## Br<sub>7</sub>In<sub>2</sub>Pu<sub>2</sub> (#65)
r2SCAN+rVV10 results
unit-cell volume: 742.5 Å³
number of atoms in the cell: 22